Calculated properties

At the r²SCAN level, La3RuAg in Pnma shows a hull distance of 0.0 meV atom⁻¹, an atomisation energy per atom of 4.51 eV per atom, a DOS at the Fermi level of 0.81 per eV per atom, a Sommerfeld constant without mass enhancement of 9.55 mJ/(mol K²) and a density of 7.00 g/cm3.
According to r²SCAN, Hf1 Nb1 Si2 in Pmc2_1 has a hull distance of 80 meV atom⁻¹, an atomisation energy per atom of 6.25 eV per atom, a DOS at the Fermi level of 0.42 per eV per atom, a Sommerfeld constant without mass enhancement of 3.92 mJ/(mol K²), a density of 8.44 g/cm3 and a SOC-corrected formation energy of -0.721 eV per atom.
At the r²SCAN+rVV10 level, Cl3 Cu1 I1 Tl2 in Immm shows a hull distance of 85 meV atom⁻¹, an atomisation energy per atom of 2.86 eV per atom, a DOS at the Fermi level of 0.19 per eV per atom, a Sommerfeld constant without mass enhancement of 3.15 mJ/(mol K²), a density of 5.76 g/cm3 and a SOC-corrected formation energy of -0.774 eV per atom.
According to r²SCAN, Cr8 Mo1 V2 in C2/m has a hull distance of 86 meV atom⁻¹, an atomisation energy per atom of 3.84 eV per atom, a DOS at the Fermi level of 0.49 per eV per atom, a Sommerfeld constant without mass enhancement of 12.6 mJ/(mol K²) and a density of 7.02 g/cm3.
At the r²SCAN level, V3Rh2Ir in Ima2 shows a hull distance of 27 meV atom⁻¹, an atomisation energy per atom of 5.82 eV per atom, a DOS at the Fermi level of 0.51 per eV per atom, a Sommerfeld constant without mass enhancement of 7.20 mJ/(mol K²), a density of 11.2 g/cm3 and a SOC-corrected formation energy of -0.478 eV per atom.
According to PBEsol+DMFT, the (001) surface of YRu4Sn6 in I-42m (4.9 Å film) has a Sommerfeld coefficient of 51.01 mJ/(mol K²).
According to PBEsol+DMFT, a (001)-oriented surface of O1 Ti2 Zn1 in Cmcm (4.1 Å thin film) has a Sommerfeld coefficient of 16.096 mJ/(mol K²).
According to PBEsol+DMFT, the (001) surface of CoCu2 in P2/m (12.3 Å film) has a Sommerfeld coefficient of 40.26 mJ/(mol K²).
According to PBEsol+DMFT, Cu1 Ni1 Si2 Zr1 in I-4m2 has a Sommerfeld coefficient of 3.285 mJ/(mol K²).
According to r²SCAN, quasi-harmonic to first order, at constant pressure, with the electrons' part, if any, NaN3 in R-3m has a Cp(300 K) from r2SCAN of 74.0 J/(mol K). In the lab, NaN3 (R-3m) shows a heat capacity of 76.61 J/(mol K) (298 K).
According to r²SCAN+rVV10, Rb3CeAc2S6 in C2/m has a CV,m at 50 K of 116 J/(mol K), a CV,m at 100 K of 211 J/(mol K), a CV,m at 200 K of 271 J/(mol K), a CV,m at 298 K of 286 J/(mol K), a CV,m at 600 K of 296 J/(mol K) and a CV,m at 1000 K of 298 J/(mol K).
According to r²SCAN+U, Ag2 Cu2 F7 in C2/m has a hull distance of 4 meV atom⁻¹, a DOS at the Fermi level of 0.19 per eV per atom, a Sommerfeld constant without mass enhancement of 4.8 mJ/(mol K²) and a density of 5.60 g/cm3.
At the r²SCAN level, co-substituted Ni2In (Cu on 5/16 Ni sites, Sn on 2/8 In sites) shows a volume change on formation from the elements of -14.2 %, a formation energy (E_form) of -0.0703 eV/atom and a formation energy relative to competing phases of 0.096 eV/atom.
According to r²SCAN, Fe1 Mo3 Nb6 in P2_1/m has a hull distance of 49 meV atom⁻¹, an atomisation energy per atom of 6.06 eV per atom, a DOS at the Fermi level of 0.70 per eV per atom, a Sommerfeld constant without mass enhancement of 16.6 mJ/(mol K²) and a density of 9.03 g/cm3.
According to r²SCAN, C2 Se1 Zr4 in R-3m has a hull distance of 56 meV atom⁻¹, an atomisation energy per atom of 6.84 eV per atom, a DOS at the Fermi level of 0.33 per eV per atom, a Sommerfeld constant without mass enhancement of 5.46 mJ/(mol K²) and a density of 6.54 g/cm3.
At the PET-MAD, harmonic, on a structure that the potential relaxed and DFT didn't level, BiAlSe2F4 in P1 shows an upper-to-lower edge frequency ratio of the lowest phonon band gap (machine-learning potential, 1 if no gap) of 1.03, a zero-point energy from a machine-learned potential of 48.0 meV atom⁻¹ and a vibrational entropy at 298 K from a machine-learning potential of 235.2 J/(mol K).
At the r²SCAN level, Rb2K3WO6 in C2/m shows a hull distance of 111 meV atom⁻¹, an atomisation energy per atom of 4.26 eV per atom, a DOS at the Fermi level of 0.76 per eV per atom, a Sommerfeld constant without mass enhancement of 21.4 mJ/(mol K²), a density of 4.31 g/cm3 and a SOC-corrected formation energy of -1.835 eV per atom.
According to r²SCAN, Ga4 Yb1 in C2/m has a phonon contribution to the entropy (T = 50 K) of 36.5 J/(mol K), a phonon contribution to the entropy (T = 100 K) of 88.5 J/(mol K), a phonon contribution to the entropy (T = 200 K) of 161.5 J/(mol K), a phonon contribution to the entropy (T = 298 K) of 208.5 J/(mol K), a phonon contribution to the entropy (T = 600 K) of 294.0 J/(mol K) and a phonon contribution to the entropy (T = 1000 K) of 357.0 J/(mol K).
At the r²SCAN+U level, Cr1 O12 P4 in P-1 shows a phonon contribution to the entropy (T = 50 K) of 19 J/(mol K), a phonon contribution to the entropy (T = 100 K) of 60 J/(mol K), a phonon contribution to the entropy (T = 200 K) of 158 J/(mol K), a phonon contribution to the entropy (T = 298 K) of 248 J/(mol K), a phonon contribution to the entropy (T = 600 K) of 466 J/(mol K) and a phonon contribution to the entropy (T = 1000 K) of 660 J/(mol K).
According to PBEsol+DMFT, TiNbMn2 in P4/mmm has a Sommerfeld coefficient of 11.424 mJ/(mol K²).
At the PBEsol+DMFT level, FeSi in Pm-3m shows a Sommerfeld coefficient of 1.922 mJ/(mol K²). Experimentally, FeSi (cubic, P213) has a Sommerfeld coefficient of 5.1 mJ/(mol K²) (linear term below 0.1 K, from defect-induced carriers).
At the r²SCAN level, Nb6 V1 W5 in Immm shows a hull distance of 34 meV atom⁻¹, an atomisation energy per atom of 6.95 eV per atom, a DOS at the Fermi level of 0.69 per eV per atom, a Sommerfeld constant without mass enhancement of 19.6 mJ/(mol K²), a density of 12.62 g/cm3 and a SOC-corrected formation energy of -0.013 eV per atom.
At the r²SCAN level, Mg8Sn2Bi in C2/m shows a hull distance of 118 meV atom⁻¹, an atomisation energy per atom of 2.14 eV per atom, a DOS at the Fermi level of 0.29 per eV per atom, a Sommerfeld constant without mass enhancement of 7.6 mJ/(mol K²), a density of 4.08 g/cm3 and a SOC-corrected formation energy of -0.090 eV per atom.
According to a learned potential, harmonic, at constant volume, without any electrons' part, on a structure that the potential relaxed and DFT didn't, Cr1 Ge2 Hf2 N8 Ta1 in P222_1 has a constant-volume heat capacity CV at 298 K (MLIP, harmonic approximation) of 252 J/(mol K).